Simulation summary

1. CdP2Ru [R3m, rhombohedral]: SevenNet-0 (machine-learned potential) (remark: doubtful: it relaxed to a cell whose proportions differ from the given one's by over 8%) volume of the unit cell (hexagonal axes, Z = 3) 220.2 Å³
2. ZnAl2Se4 [I-42m]: HISS cell volume V 333.3 Å³, number of atoms in the cell 14, volume per atom 23.81 Å³